Calculated properties

compound	symmetry	theory	result
La5NiIn2 intermetallic	Pbam	DFT-r2SCAN	magnetic moment 0.00 μB per formula unit
Ba2CoPtO6 (barium cobalt platinum oxide)	C2/m	r2SCAN+U	magnetic moment 0.00 μB per formula unit
Sc3Ni3Al4 intermetallic	Im-3m	DFT-r2SCAN	net magnetic moment 0.00 μB per formula unit
YAl2Si2	P-3m1	DFT-r2SCAN	magnetic moment 0.00 μB per formula unit